Simulation summary

r2SCAN+rVV10 gives niobium ditelluride (space group P-6m2, #187) a volume of the conventional unit cell of 330.1 Å³ and a number of formula units Z of 4.
PET-MAD-S 1.6 (machine-learned potential) gives LaI3 (space group P63/m) a volume of the conventional unit cell of 320.2 Å³ and a number of formula units Z of 2.
MACE-MPA-0 (machine-learned potential) predicts that Cu2Pt2La (space group P4/mmm, #123) has a volume of the conventional unit cell of 95.08 Å³ and a number of atoms in the cell of 5.
PET-OMAD-S (machine-learned potential) gives Ga2AlP2Sb (space group I-4m2) a volume of the conventional unit cell of 273.0 Å³ and a number of atoms in the cell of 12.
r2SCAN meta-GGA predicts that TaW4Ge2Si8 (space group I4/mmm) has a volume of the conventional unit cell (30 atoms) of 417.6 Å³.
PET-OMAD-S (machine-learned potential) gives YSc6N7 (space group I4/mmm, #139) a volume of the conventional unit cell (28 atoms) of 326.0 Å³.
DFT (PBEsol) gives Al10TiTa (space group P312, #149) a volume of the conventional unit cell of 192.2 Å³, a number of formula units Z of 1 and a volume per atom of 16.02 Å³.
PET-OMat-S (machine-learned potential) gives WMn2Zn (space group P4/mmm) a volume of the conventional unit cell of 52.88 Å³, a number of atoms in the cell of 4 and a volume per atom of 13.22 Å³.